Simulation summary

CoNiCu (P3m1) by PET-OMat-S (machine-learned potential) => conventional cell volume 33.39 Å³, number of formula units Z 1
Sb2FeGaO6 (R3) by PET-OMat-S (machine-learned potential) => unit cell volume (hexagonal axes) 401.5 Å³, number of atoms in the cell 30
In3BP4 (P-43m) by GGA-PBE => conventional cell volume (8 atoms) 175.6 Å³
Ge2AsPSe2 (P-1) by vdW-DF3-opt1 => volume of the unit cell 283.0 Å³, number of atoms in the cell 12
Rb2CdGeSe4 (I-4) by PET-OMAD-S (machine-learned potential) => unit cell volume (16 atoms) 503.6 Å³
CsCrF3 (P3_121) by r²SCAN => conventional cell volume 248.1 Å³, number of formula units Z 3
In2ZrCl6 (R-3) by rev-vdW-DF2 => cell volume (hexagonal axes, Z = 3) 745.8 Å³
HfCu3 (P63/mmc) by r²SCAN => volume of the unit cell (8 atoms) 112.8 Å³
Ag2Se (Pn-3m) by SOGGA11 => volume of the conventional unit cell 221.5 Å³, number of atoms in the cell 6
La2NiZnC (P4/mmm) by HSEsol+SOC => unit cell volume 102.8 Å³, number of formula units Z 1
CaPt3B (P4mm) by r²SCAN => unit cell volume 78.55 Å³, number of formula units Z 1
RbHSe (P2_1/m) by r²SCAN => cell volume 176.4 Å³, number of atoms in the cell 6
Sr2CuAlO4 (P2_1/m) by r²SCAN+rVV10 => unit cell volume 454.4 Å³, number of formula units Z 4
RaCd2As2 (I4/mmm) by r²SCAN => unit cell volume 275.8 Å³, number of formula units Z 2, volume per atom 27.58 Å³
Co2HfSi2 (I4/mmm) by GGA-PBEsol => conventional cell volume 129.7 Å³, number of atoms in the cell 10
LiTaSi2O7 (P2_1) by r²SCAN => conventional cell volume (Z = 2) 278.3 Å³